Crystal  Space group  Theory  Result
ordered AlP₀.₇₅As₀.₂₅  P3m1, #156  DFT-r2SCAN  conventional cell volume (8 atoms) 169.0 Å³
Pt₂AgSi₄  R3̄m, #166  DFT-r2SCAN  conventional cell volume (hexagonal axes, 21 atoms) 354.3 Å³
In₂Te₅  I4/m, #87  DFT-PBEsol  conventional cell volume 465.1 Å³; number of formula units Z 2; volume per atom 33.22 Å³
CoS₂O₇  C2, #5  r²SCAN+U  conventional cell volume 243.2 Å³; number of atoms in the cell 20
NbP  P6̄m2, #187  vdW-DF-C09  conventional cell volume 31.55 Å³; number of formula units Z 1
MgHfO₃  R3̄, #148  r²SCAN+rVV10  conventional cell volume (hexagonal axes, 30 atoms) 341.1 Å³; volume per atom 11.37 Å³
NaCu2AsSe4  I-42m  r²SCAN+rVV10  conventional cell volume (Z = 2) 370.6 Å³
MgIn₂Se₄  I4̄2m, #121  r²SCAN+rVV10  conventional cell volume 392.7 Å³; number of formula units Z 2
FeAl  Pm3̄m, #221  vdW-DF2  conventional cell volume 24.70 Å³; number of formula units Z 1
Cs₄Ni₃IrO₈  C2/m, #12  DFT-r2SCAN  conventional cell volume (32 atoms) 653.8 Å³
ScSb  P6₃/mmc, #194  PET-OMat-S (machine-learned potential)  conventional cell volume (4 atoms) 126.7 Å³; volume per atom 31.68 Å³
Sr₅Ga₅Pb  P6̄m2, #187  PET-MAD-S 1.6 (machine-learned potential)  conventional cell volume 306.6 Å³; number of atoms in the cell 11
ordered Sn₀.₂₅Si₀.₂₅Ge₀.₅  R3m, #160  WC  conventional cell volume (hexagonal axes) 304.6 Å³; number of atoms in the cell 12
TaMo₂O₆  P4₂/mnm, #136  DFT-r2SCAN  conventional cell volume 207.7 Å³; number of atoms in the cell 18
ordered Ge₀.₇₅Si₀.₂₅O₂  Immm, #71  DFT-PBE  conventional cell volume 224.6 Å³; number of atoms in the cell 24
Ba₂CuAgC  P4/mmm, #123  DFT (LDA)  conventional cell volume (Z = 1) 120.4 Å³
Ba4Y4Sb3As  Amm2  MACE-MPA-0 (machine-learned potential)  conventional cell volume (24 atoms) 843.3 Å³
Si₃N₄  Cmc2₁, #36  DFT-r2SCAN  conventional cell volume 314.7 Å³; number of atoms in the cell 28; volume per atom 11.24 Å³
BaGe₃  R3̄m, #166  PET-OMAD-S (machine-learned potential)  conventional cell volume (hexagonal axes, 36 atoms) 872.3 Å³
Hf₂TeSH₂Br₂  Pm, #6  HSE06+D3  conventional cell volume 156.9 Å³; number of formula units Z 1
AlB₂N₃  Cmcm, #63  rev-vdW-DF2  conventional cell volume 225.7 Å³; number of formula units Z 4
C4H6Te4  P21/c  HSE06+D3(BJ)  conventional cell volume 398.1 Å³; number of atoms in the cell 28
KCdIrH₆  F4̄3m, #216  PET-MAD-S 1.6 (machine-learned potential)  conventional cell volume (Z = 4) 388.4 Å³
MgCrO4  I41/amd  MACE-MPA-0 (machine-learned potential)  conventional cell volume (24 atoms) 288.1 Å³